Q: What does r2SCAN+rVV10 give for Sr2Cu2ZrSe5 (C2/m)?
A: The density ρ is 5.69 g/cm^3, the decomposition energy (negative if stable) is -2 meV per atom and the cohesive energy is 4.65 eV atom⁻¹.

Q: What does DFT-r2SCAN give for Pt8Ge (I4/mmm)?
A: The density ρ is 19.82 g/cm^3, the decomposition energy (negative if stable) is 52 meV per atom, the cohesive energy is 5.57 eV atom⁻¹ and the DOS at the Fermi level is 1.09 per eV per atom.

Q: What does DFT-r2SCAN give for Zr4Zn2O (C2/m, no. 12)?
A: The density ρ is 6.92 g/cm^3, the decomposition energy (negative if stable) is 26 meV per atom, the cohesive energy is 5.09 eV atom⁻¹ and the DOS at the Fermi level is 0.87 per eV per atom.

Task: estimate the a learned potential result for Ge33Si19Se48 glass.
Answer: density ρ 3.997 g/cm^3, atomic number density 35.809 atoms/nm³ and ⟨CN⟩ 3.036

Q: What does DFT-r2SCAN give for Sn2PbSi (P3m1, no. 156)?
A: The density ρ is 6.028 g/cm^3, the mean nearest-neighbor separation is 2.685 Å, the a is 4.493 Å, the c-axis length is 14.90 Å and the avg. NN distance at the Pb site (4 neighbors) is 2.819 Å.

Q: What does DFT-PBEsol give for BaAuAlH6 (F-43m, no. 216)?
A: The density ρ is 5.416 g/cm^3, the mean nearest-neighbor separation is 1.966 Å and the a is 7.666 Å.

Task: estimate the DFT-HSE06 result for In3Ga3P4As2 (C222, no. 21) (m/n superlattice, m = 2, n = 2).
Answer: density ρ 4.811 g/cm^3, mean nearest-neighbor separation 2.465 Å, a 5.734 Å, b lattice parameter 17.23 Å, c-axis length 11.56 Å and mean interatomic distance between indium and its 4 nearest neighbouring atoms 2.557 Å

Q: What does DFT-r2SCAN give for HfMnAl (Amm2, no. 38)?
A: The density ρ is 8.69 g/cm^3, the decomposition energy (negative if stable) is 1 meV per atom, the cohesive energy is 4.78 eV atom⁻¹ and the DOS at the Fermi level is 0.61 per eV per atom.